Within Stillinger-Weber (force field), Zn3STe2 (space group Cm) is found to have a unit cell volume of 610.9 Å³ and a number of formula units Z of 4. Within GFN1-xTB (tight binding), Ge5C7 (space group P3m1) is found to have a cell volume of 139.7 Å³ and a number of atoms in the cell of 12. Within LDA, spinel Sn3N4 (space group Fd-3m) is found to have a unit cell volume of 724.6 Å³, a number of formula units Z of 8 and a volume per atom of 12.94 Å³. Within optB88-vdW, Sr4Te2BrCl3 (space group Cm) is found to have a cell volume of 658.4 Å³ and a number of formula units Z of 2. Within PBE, Li2TaC2 (space group #164) is found to have a cell volume V of 52.45 Å³ and a number of atoms in the cell of 5. SbP2O7 (space group #4) was studied in r2SCAN, where its cell volume equals 282.2 Å³ and its number of atoms in the cell equals 20. NiSb2Se6 (space group #12) was studied in rVV10, where its cell volume equals 458.4 Å³ and its number of formula units Z equals 2. Mg2CdPI2Cl (space group #123) was studied in PBE, where its cell volume V (Z = 1) equals 188.8 Å³ and its volume per atom equals 26.97 Å³. Within r2SCAN, K2P3 (space group #70) is found to have a volume of the conventional unit cell (Z = 16) of 2305 Å³. Within optB86b-vdW, cesium tin iodide (space group #62) (remark: it relaxed far from the starting structure) is found to have a cell volume V of 909.8 Å³, a number of formula units Z of 4 and a volume per atom of 45.49 Å³. Within AM05, osmium ditelluride (space group #205) is found to have a volume of the conventional unit cell of 259.8 Å³ and a number of formula units Z of 4. Within r2SCAN+rVV10, NaAsS2 (space group #14) is found to have a cell volume of 363.4 Å³ and a number of formula units Z of 4.